Simulation summary

Na₄ZrS₄ (P4₂/nmc, tetragonal) by r²SCAN+rVV10 → conventional cell volume 430.6 Å³, number of atoms in the cell 18
Sr3Mo2Se7 (I4/mmm) by DFT-r2SCAN → unit cell volume 640.7 Å³, number of atoms in the cell 24
YPdGa (Pnma, orthorhombic) by DFT-r2SCAN → unit cell volume (Z = 4) 235.3 Å³
KReF₅ (C2/c, monoclinic) by DFT-r2SCAN → cell volume (28 atoms) 525.3 Å³
Ag₅Au₆Sn (Immm, orthorhombic) by DFT-r2SCAN → volume of the unit cell 428.6 Å³, number of atoms in the cell 24
Li2BaCl4 (I422) by PBE0 → volume of the unit cell 352.2 Å³, number of formula units Z 2
ZnY₂Pd₃ (P4/mmm, tetragonal) by SG4 → unit cell volume (6 atoms) 110.7 Å³
La₃Ga₄ (Immm, orthorhombic) by BLYP → cell volume V (Z = 2) 392.7 Å³, volume per atom 28.05 Å³
Hg₂Cd₄TeSSe₄ (Cm, monoclinic) by SG4 → cell volume 691.6 Å³, number of atoms in the cell 24
β-GaN by DFT-PBE → volume of the conventional unit cell (Z = 4) 94.15 Å³, volume per atom 11.77 Å³
MgWO4 (C2) by r²SCANh → cell volume 302.9 Å³, number of atoms in the cell 24
cubic HfO₂ by DFT-r2SCAN (remark: doubtful) → cell volume V (Z = 4) 127.5 Å³, volume per atom 10.63 Å³
ZnTiNb2O8 (C2/c) by DFT-r2SCAN → cell volume 529.9 Å³, number of atoms in the cell 48
Mn4Pd (I4/mmm) by DFT-r2SCAN → volume of the unit cell (10 atoms) 148.2 Å³
SbO₂ (I4₁/amd, tetragonal) by SevenNet-0 (machine-learned potential) → cell volume V 190.1 Å³, number of atoms in the cell 12
Ca₂SnO₄ (Pnma, orthorhombic) by DFT-PBEsol → cell volume V 430.3 Å³, number of formula units Z 4